Task: estimate the DFT-r2SCAN result for As1 Mn1 Ni1 (P-62m).
Answer: plasma frequency 2.57 eV, v<sub>F</sub>,rms 3.10 ×10⁵ m/s, product of resistivity and mean free path 24.5 ×10⁻¹⁶ Ω m², minimum plasma frequency 1.84 eV, largest principal value of ω<sub>p</sub> 3.61 eV and best-axis ρλ 13.4 ×10⁻¹⁶ Ω m²

Task: estimate the DFT-r2SCAN result for Nb1 Pd6 Sb1 (P4/mmm).
Answer: plasma frequency 3.47 eV, v<sub>F</sub>,rms 3.48 ×10⁵ m/s, product of resistivity and mean free path 16.0 ×10⁻¹⁶ Ω m², minimum plasma frequency 3.27 eV, largest principal value of ω<sub>p</sub> 3.57 eV and best-axis ρλ 15.5 ×10⁻¹⁶ Ω m²